Within r2SCAN+U+rVV10, CsV(C2O4)2·6H2O (C2/m) is found to have a mean Bader charge (Cs) of 0.92 e, a mean Bader charge (V) of 2.03 e, a mean Bader charge (H) of 0.64 e, a mean Bader charge (C) of 1.75 e and a mean Bader charge (O) of -1.26 e.

Within r²SCAN, Rb2CeTeO6 (Fm-3m) is found to have a mean Bader charge (Rb) of 0.84 e, a mean Bader charge (Ce) of 2.41 e, a mean Bader charge (Te) of 3.39 e and a mean Bader charge (O) of -1.25 e.

Within r2SCAN+rVV10, KSrInTe3 (Cmcm) is found to have a mean Bader charge (K) of 0.82 e, a mean Bader charge (Sr) of 1.48 e, a mean Bader charge (In) of 0.71 e and a mean Bader charge (Te) of -1.00 e.

Within r2SCAN+U, Sr(VO)2(AsO4)2 (P212121) is found to have a mean Bader charge (Sr) of 1.71 e, a mean Bader charge (V) of 2.23 e, a mean Bader charge (As) of 2.83 e and a mean Bader charge (O) of -1.18 e.

Within r2SCAN+rVV10, C10H10CdCl2N2S2 (C2/c) is found to have a mean Bader charge (N) of -1.34 e, a mean Bader charge (H) of 0.19 e, a mean Bader charge (Cd) of 1.03 e, a mean Bader charge (C) of 0.15 e, a mean Bader charge (S) of -0.18 e and a mean Bader charge (Cl) of -0.69 e.

Sc8Ge3SiTe4 (R-3m) was studied in r²SCAN, where its mean Bader charge (Sc) equals 1.60 e, its mean Bader charge (Ge) equals -1.90 e, its mean Bader charge (Si) equals -1.93 e and its mean Bader charge (Te) equals -1.30 e.

CoPdAs6 (C2/m) was studied in r²SCAN, where its mean Bader charge (Co) equals 0.17 e, its mean Bader charge (Pd) equals -0.13 e and its mean Bader charge (As) equals -0.01 e.

Zr2SnGeTe2 (P-4m2) was studied in r²SCAN, where its mean Bader charge (Zr) equals 1.56 e, its mean Bader charge (Sn) equals -0.35 e, its mean Bader charge (Ge) equals -0.82 e and its mean Bader charge (Te) equals -0.97 e.

Ca5MgAu6 (Immm) was studied in r²SCAN, where its mean Bader charge (Ca) equals 1.39 e, its mean Bader charge (Mg) equals 1.57 e and its mean Bader charge (Au) equals -1.42 e.

Sc2Ir5AlSi2 (P4/mbm) was studied in r²SCAN, where its mean Bader charge (Sc) equals 1.72 e, its mean Bader charge (Ir) equals -1.64 e, its mean Bader charge (Al) equals 2.03 e and its mean Bader charge (Si) equals 1.37 e.

Within r²SCAN, Sc2(SO3)3 (P63/m) is found to have a mean Bader charge (Sc) of 2.19 e, a mean Bader charge (S) of 2.68 e and a mean Bader charge (O) of -1.38 e.

LuNiGe2 (Cmcm) was studied in r²SCAN, where its mean Bader charge (Lu) equals 1.69 e, its mean Bader charge (Ni) equals -0.64 e and its mean Bader charge (Ge) equals -0.53 e.